{"formula": "cotunnite-type barium difluoride", "xc": "an optimally tuned hybrid (PBE-based)", "tuned share of exact exchange at short range [%]": 42.3, "spread of the Wannier function that it's tuned on [Å²]": 0.86}
{"formula": "TaMoCN", "sg": "P3m1", "xc": "PBEsol", "resistivity times mean free path, ρλ (along c) [10⁻¹⁶ Ω m²]": 22.93}
{"formula": "tetragonal TiMn2Au2 intermetallic", "sg": "No. 139", "case": "double counting: fixed, kelvin: 600", "xc": "PBEsol+DMFT at 600 K with a fixed double counting, paramagnetic", "paramagnet's gap by DMFT [eV]": 0.0, "paramagnet's largest lasting local moment along one axis by DMFT [μB]": 3.7, "largest instantaneous local moment along one axis by DMFT [μB]": 3.78}
{"formula": "triclinic CaMo6S8 (calcium molybdenum sulfide)", "sg": "No. 2", "case": "without spin polarization", "xc": "r2SCAN", "formation energy [eV/atom]": -0.98}
{"formula": "trigonal AcSnI (actinium tin iodide)", "sg": "No. 164", "xc": "r2SCAN+rVV10", "density [g/cm³]": 6.58, "energy above competing phases [meV/atom]": 106, "cohesive energy [eV/atom]": 4.08, "states at Fermi level [per eV per atom]": 0.34}
{"formula": "NiAs-type IrSn", "sg": "P63/mmc", "case": "+1.6% biaxial strain in the (0001) plane", "xc": "PBEsol", "resistivity at 300 K [μΩ cm]": 10.1}
{"formula": "triclinic CoSeO3·H2O", "sg": "No. 2", "case": "double counting: following, kelvin: 600", "xc": "PBEsol+DMFT at 600 K, paramagnetic", "gap of the paramagnet by DMFT [eV]": 4.4, "paramagnet's largest lasting local moment along one axis by DMFT [μB]": 2.9, "largest instantaneous local moment along one axis by DMFT [μB]": 2.90}
{"formula": "fourfold N beside Nb in HfO2, 5 nm on 3 nm of SiO2", "xc": "r2SCAN (Freysoldt)", "binding energy [eV]": 0.751, "memory window [V]": 2.61, "log10 of the retention time in s": 2.88, "log10 of the erase time in s": -5.15}
{"formula": "tetragonal HfNbCN", "sg": "No. 123", "xc": "isotropic Eliashberg theory in PBEsol", "superconducting temperature by isotropic Eliashberg theory [K]": 9.6}
{"formula": "antifluorite dilithium selenide", "sg": "No. 225", "xc": "HSE06", "calculated band gap [eV]": 3.85}
{"formula": "rhombohedral ordered InTe0.5Se0.5", "sg": "No. 160", "case": "two-dimensional structure, 1L", "xc": "MACE-MPA-0+D3(BJ) (machine-learned potential)", "cleavage energy [J/m2]": 0.30}
{"formula": "monoclinic ordered In0.25Al0.75P0.5As0.5", "sg": "No. 6", "xc": "HSE06", "calculated smallest direct gap [eV]": 1.821}
{"formula": "Sc2GaAlO6", "sg": "Cm", "case": "-1% uniaxial strain along [100]", "xc": "PBEsol", "remark": "doubtful", "hole mass (harmonic mean over directions) [m_e]": 3.550}
{"formula": "tetragonal TiAgCuRu intermetallic", "sg": "No. 99", "case": "in the unit cell of TiAgCuAl", "xc": "PBEsol", "mean distance to the nearest neighbour [Å]": 2.602, "mean distance from the Ru site to its 12 nearest neighbours [Å]": 2.675}
{"formula": "monoclinic CaLa2SnO6 (calcium lanthanum tin oxide)", "sg": "No. 14", "xc": "PBE", "volume [Å³/atom]": 14.7}
{"formula": "monoclinic B4P4N4Se3", "sg": "No. 12", "xc": "r2SCAN with independent particles and HSE06's gap, at long wavelengths", "long-wave birefringence by independent particles": 0.088, "long-wave refractive index by independent particles": 2.10}